Computed values

Calculations on YbPO4 in I41/amd with optB88-vdW yield a unit cell volume (Z = 4) of 286.1 Å³.

Calculations on Hf2ZrC3 in Fmmm with SevenNet-l3i5 (machine-learned potential) yield a cell volume V (Z = 4) of 306.6 Å³ and a volume per atom of 12.77 Å³.

Calculations on hcp Ar with PET-OMAD-S+D3(BJ) (machine-learned potential) yield a volume of the unit cell (2 atoms) of 78.15 Å³.

With r2SCAN, we obtain for NdRh2Si2 in I4/mmm a cell volume (Z = 2) of 169.6 Å³ and a volume per atom of 16.96 Å³.

Calculations on CaMgTi4O10 in Amm2 with MACE-MPA-0 (machine-learned potential) yield a unit-cell volume of 460.6 Å³ and a number of formula units Z of 2.

Calculations on Y4Au4Si3Ge in Cm with PBEsol yield a volume of the conventional unit cell of 476.8 Å³ and a number of formula units Z of 2.

Calculations on K5H4F in R-3m with r²SCAN+D3(BJ) yield a volume of the unit cell (hexagonal axes, 30 atoms) of 631.4 Å³.

Calculations on ZnV2O6 in C2 with PET-MAD-S 1.6 (machine-learned potential) (remark: doubtful) yield a unit cell volume of 228.7 Å³ and a number of formula units Z of 2.